DFT results

At the PET-OMat-S (machine-learned potential) level, CaSn₂Se₃ [C2/m] shows a cell volume V (12 atoms) of 332.8 Å³.
At the r2SCAN+rVV10 level, RbPaS₃ [Pm-3m] shows a volume of the conventional unit cell of 143.7 Å³ and a number of atoms in the cell of 5.